DFT results

formula; space group; case; functional; Sommerfeld coefficient [mJ/(mol K²)]; expt.
SrNiCuZn; R3m; -; PBEsol+DMFT; 5.304; -
Rh3Sn; Pm-3m; -; PBEsol+DMFT; 10.084; -
Ti2Ru; P4/mmm; -; PBEsol+DMFT; 8.388; -
SrMnNiSi2; C2; -; PBEsol+DMFT; 22.565; -
LaMo2SiGeC; P4mm; -; PBEsol+DMFT; 7.950; -
Hf2CoN; Cmcm; -2.4% axial strain in the [010] direction; PBEsol+DMFT; 8.052; -
NiGe; P4/nmm; (001) surface, 4.8 Å film; PBEsol+DMFT; 1.422; -
Pd4Ni; I4/mmm; ε = +2% along [110], all other strain components zero; PBEsol+DMFT; 42.165; -
CuClI; P-1; -; PBEsol+DMFT; 2.469; -
Lu4NbV3Si4; I-42m; -; PBEsol+DMFT; 45.52; -
Nb6InBi; Pm-3; -; PBEsol+DMFT; 35.384; -
Ti2AlC MAX phase; P6_3/mmc; -; PBEsol+DMFT; 3.300; Sommerfeld coefficient = 4.6 mJ/(mol K²) (MAX phase, low-temperature heat capacity)
VW3Se8; Pmm2; biaxially strained by -1.5% in the (010) plane; PBEsol+DMFT; 8.18; -
Nb6GaSn; Pm-3; using the Nb6GaGe cell parameters; PBEsol+DMFT; 36.496; -
VNi; P4/mmm; -; PBEsol+DMFT; 6.310; -
Fe3B2; Immm; -; PBEsol+DMFT; 55.45; -